| Crystal | Space group | Functional | Result |
|---|---|---|---|
| tetragonal Na2BF5 | I4_1/amd | r2SCAN | unit cell volume 423.9 Å³; number of atoms in the cell 32 |
| trigonal ScAgCdP2 | P3m1 | r2SCAN+rVV10 | conventional cell volume (5 atoms) 95.65 Å³ |
| LaSc2RhZn2 | I4mm | r2SCAN | unit cell volume 490.9 Å³; number of atoms in the cell 24 |
| In6NSb5 | Pmmm | r2SCAN | cell volume (12 atoms) 304.8 Å³ |
| MgIr5PtZnGa4 | Imm2 | r2SCAN | unit cell volume (Z = 2) 334.3 Å³; volume per atom 13.93 Å³ |
| rhombohedral SrCa2(PO4)2 | R-3 | HSE06 | cell volume V (hexagonal axes) 466.4 Å³; number of atoms in the cell 39 |
| Ra2ScGaO5 | P63/mmc | r2SCAN | cell volume (Z = 4) 608.8 Å³; volume per atom 16.91 Å³ |
| CaGaPO | P3m1 | r2SCAN | volume of the conventional unit cell (Z = 1) 71.43 Å³ |
| tetragonal Mg2Rh | I4/mcm | SevenNet-l3i5 (machine-learned potential) | cell volume (12 atoms) 222.6 Å³ |
| orthorhombic BaCaAl4Se4Te4 | C222 | r2SCAN | unit cell volume 870.6 Å³; number of formula units Z 2 |
| cubic perovskite BaNbO3 | - | LDA | cell volume V (5 atoms) 65.71 Å³ |
| anticotunnite Cs2Se | - | r2SCAN | volume of the unit cell (Z = 4) 537.8 Å³ |
| NaLaMgTeO6 | P21/m | r2SCAN | cell volume V (20 atoms) 242.6 Å³; volume per atom 12.13 Å³ |
| hexagonal PtGa | P6_3/mmc | LDA | volume of the unit cell (4 atoms) 64.84 Å³ |
| trigonal Ba3SnTa2O9 | P-3m1 | r2SCAN | conventional cell volume (Z = 1) 231.4 Å³ |
| monoclinic Al3In2GaP3As3 | Cm | revPBE+D3(BJ) | unit cell volume 547.9 Å³; number of atoms in the cell 24 |